First-principles data

| Compound | Method | Remark | Insulator density [g/cm³] | Insulator's optical permittivity |
|---|---|---|---|---|
| ErPrO3/AlGaAs2 stack | DFT (r2SCAN) | a learned potential made the glass; this method failed its lab check | 7.349 | 3.963 |